{"compound": "In₂PTi₆", "space_group": "P6̄2m", "method": "DFT-r2SCAN", "total spin moment [μB/formula unit]": 0.00}
{"compound": "AgBaP", "space_group": "P6̄m2", "method": "DFT-HSE06", "total spin moment [μB/formula unit]": 0.00}
{"compound": "AlFe₈Ti₃", "space_group": "P3m1", "method": "DFT-r2SCAN", "remark": "doubtful", "magnetic moment [μB per formula unit]": 14.07}
{"compound": "AgN₂O₆", "space_group": "C2/c", "method": "r²SCAN+rVV10", "magnetic moment [μB/formula unit]": 0.00}
{"compound": "Mn₂NiO₆Y", "space_group": "Pc", "method": "DFT-r2SCAN", "total spin moment [μB per formula unit]": 5.0}
{"compound": "Fe₄Si₂Zr", "space_group": "Pnnm", "method": "DFT-r2SCAN", "total magnetic moment [μB/formula unit]": 9.28}
{"compound": "CaNiO₇P₂", "space_group": "P1̄", "method": "r²SCAN+U", "total magnetic moment per formula unit [μB]": 0.00}
{"compound": "ClIOPa", "space_group": "R3m", "method": "r²SCAN+rVV10", "total magnetic moment [μB/formula unit]": 1.0}
{"compound": "Mg₄NiRh", "space_group": "P6₂22", "method": "r²SCAN+rVV10", "net moment per formula unit [μB]": 0.00}
{"compound": "Se₆TlU₂", "space_group": "Immm", "method": "DFT-r2SCAN", "remark": "other calculations of this phase find no net moment", "magnetic moment [μB/formula unit]": 4.22}
{"compound": "C₄OSc₄Ta₂", "space_group": "P3̄m1", "method": "DFT-r2SCAN", "magnetic moment [μB per formula unit]": 0.00}
{"compound": "Co₃Ni₃Pd₂", "space_group": "R3m", "method": "r²SCAN+rVV10", "remark": "another spin order may be lower", "magnetic moment [μB per formula unit]": 8.72}
{"compound": "BaGeLi₂O₄", "space_group": "I4̄2m", "method": "DFT-HSE06", "total spin moment [μB/formula unit]": 0.00}
{"compound": "BrF₂Nd", "space_group": "P2₁/m", "method": "r²SCAN+rVV10", "remark": "4f moments left out", "net moment [μB per formula unit]": 0.00}
{"compound": "MgCdS2", "space_group": "Pmc21", "method": "HSEsol", "magnetic moment [μB per formula unit]": 0.00}
{"compound": "GeMg₂S₄", "space_group": "Pnma", "method": "r²SCAN+rVV10", "total spin moment [μB per formula unit]": 0.00}
{"compound": "CdLiMg", "space_group": "P3m1", "method": "DFT-r2SCAN", "magnetic moment [μB per formula unit]": 0.00}
{"compound": "BaI₂O₆", "space_group": "C2/c", "method": "DFT-r2SCAN", "net moment [μB/formula unit]": 0.00}
{"compound": "O₂₄Ti₁₅Y", "space_group": "Cm", "method": "r²SCAN+U", "remark": "the magnetic order is undecided", "magnetic moment per formula unit [μB]": 0.00}
{"compound": "HfLiRbTe₃", "space_group": "Cmcm", "method": "DFT-r2SCAN", "magnetic moment [μB/formula unit]": 0.00}
{"compound": "AgCuVO4", "space_group": "Pnma", "method": "r²SCAN+U", "net magnetic moment per formula unit [μB]": 0.00}
{"compound": "Co₄Li₄RuSi", "space_group": "P2/m", "method": "DFT-PBEsol", "net magnetic moment [μB per formula unit]": 4.82}
{"compound": "FeGaO₃", "space_group": "P6₃/mmc", "method": "SCAN+rVV10", "remark": "other calculations of this phase find no net moment", "total magnetic moment [μB/formula unit]": 5.0}
{"compound": "Y2Zr3Pt3", "space_group": "Cmcm", "method": "DFT-r2SCAN", "magnetic moment [μB/formula unit]": 0.00}